Calculations on trigonal FeBaTeO<sub>6</sub> (P312) with HSE06 yield a net moment of 2.00 μB/formula unit.
With r2SCAN, we obtain for orthorhombic Pu<sub>2</sub>PdTlS<sub>4</sub> (Cmcm) a net moment of 9.06 μB/formula unit.